formula	symmetry	system	theory	remark	result
Tl3Nd5	I4/mcm, #140	-	DFT (r2SCAN)	-	average volume per atom 31 Å³ per atom
Ru3LaB2	P6/mmm, #191	-	DFT (r2SCAN)	-	compression modulus 222 GPa
ScInS2	P63/mmc	-	PET-OMAD-S (machine-learned potential)	-	minimum optical phonon frequency ω_min at the Γ point (imaginary modes negative) 39.26 cm^-1
ErK3Cl6	P2_1/c, #14	-	r²SCAN+rVV10	-	density of states effective mass for electrons 1.4 m_0; effective density of states at the conduction band edge at 300 K 4e+19 cm^-3; CB1–CB2 separation 0.06 eV; mh 9.2 m_0; m*_DOS,h 8.4 m_0; valence-band effective DOS at 300 K 6.1e+20 cm^-3
SnAl5Sr2Ba3	P-6m2, #187	-	DFT (r2SCAN)	-	compression modulus 34 GPa
Au4Mg3Y	P4/mmm, #123	-	DFT (r2SCAN)	-	DOS at EF 0.39 per eV per atom
GaNi6Hf2	P-3m1, #164	-	DFT (r2SCAN)	-	volume-normalised absorption cross-section of a small spherical particle in water over 400–700 nm 15 μm²/μm³; volume-normalised absorption cross-section of a small spherical particle in water over 700–1350 nm 4.1 μm²/μm³
Ge2TeSe	R3m	temperature: 900, bands: hse06, carriers: electrons, doping: 19	AMSET without the carriers' screening of phonons (r²SCAN's bands fitted to HSE06's, with spin-orbit coupling)	-	Fröhlich scattering fraction for electrons in the impurity-free crystal at 900 K 71 %; intrinsic electron–polar-phonon scattering rate at 900 K 55.1 per ps; AMSET thermopower at n = 10¹⁹ cm⁻³ and T = 900 K -353 uV/K
InZnRbBr4	P2_1/m, #11	-	r²SCAN+rVV10	-	formation energy -1.2 eV per atom
ScGeNbO6	P42nm	-	DFT (r2SCAN)	-	bulk/shear modulus ratio 2.00; longitudinal speed of sound 8.39 km/s; transverse sound velocity 4.60 km/s; mean sound velocity vm 5.13 km/s; T_Debye 686 K; minimum phonon thermal conductivity 2.0 W m-1 K-1
SrYF5	C2/c	-	DFT (r2SCAN)	-	formation energy relative to the convex hull 16 meV atom⁻¹; cohesive energy 5.86 eV per atom; theoretical density 4.74 g cm⁻³
Ba4SiTeI2	P2/m, #10	-	r²SCAN+rVV10	-	average QTAIM charge of Ba 1.31 e; average QTAIM charge of Si -2.14 e; average QTAIM charge of Te -1.42 e; average QTAIM charge of I -0.85 e
Cd2Mg2S3Se	R3m, #160	-	TPSSh	-	calculated bandgap energy 2.1 eV
V2IrS4	C2/m, #12	193Ir Mössbauer effect	DFT (r2SCAN)	-	chemical isomer shift of Ir relative to iridium metal -1.20 mm/s
SbN	Pca2_1, #29	-	SCAN	-	formation energy 0.4 eV per atom
MoO2Br2	Cc	holes	HSE06+SOC	-	peak thermoelectric power factor per relaxation time at 300 K for a thermopower magnitude of 100 μV/K or more 11 ×10¹⁰ W/(m K² s)
ScAgTe2	P-3m1, #164	-	r²SCAN+SOC	The undoped crystal's own electrons and holes change the coefficient by 10 μV/K or more up to 10¹⁸ per cm³ at 300 K, up to 10¹⁹ at 600 K and up to 10²⁰ at 900 K, and the second set's often at heavier doping and lower temperature too. Those values hang on the gap, and on giving electrons and holes the same relaxation time. r2SCAN usually makes a gap too narrow. HSE06 gives these bands a gap of 0.52 eV	300 K thermoelectric power (TEP) without doping 105 uV/K; 600 K thermoelectric power (TEP) without doping 44 uV/K; 900 K thermoelectric power (TEP) without doping 29 uV/K
Zn in place of Ga at the interface of Au(001) on GaAs(001)	-	1.56×10¹⁴ per cm²	hybrid DFT (HSE06)	an idealized interface; the same calculation in r2SCAN failed its lab check on Si and Ge	electron SBH 0.92 eV; Schottky barrier height for holes 0.43 eV
GaCuLi2Cs2Se4	C222, #21	-	DFT (r2SCAN)	-	ε∞ (r2SCAN) 4.70
Al3Ga4Mo2	C2/m, #12	-	DFT (r2SCAN)	-	G-modulus 65.4 GPa; Young modulus 170 GPa; Poisson's coefficient ν 0.30; theoretical density 6.82 g cm⁻³; bulk modulus 142 GPa; A^U 0.49
SrCa2WO6	R3	at 300 K	DFT (r2SCAN)	-	κL,a 3.8 W m-1 K-1; κL along b 3.8 W m-1 K-1; κ_lat (c axis) 3.3 W m-1 K-1
amorphous La2O3	-	Mn on La's site, mean over sites	hybrid DFT (HSE06)	this method failed its lab check; a learned potential made the glass	effective Hubbard U in charge state +1 0.14 eV; effective Hubbard U in charge state 0 1.21 eV
beta1-Cu3Al	Fm-3m	dilute Si solute	DFT (r2SCAN)	it replaces Al; with a chemical potential of -0.61 eV for the replaced atom	solution energy relative to the elemental solute -0.04 eV
V2CaO6	P-3, #147	-	DFT (r2SCAN)	-	total magnetic moment per atom 0.0 μB/atom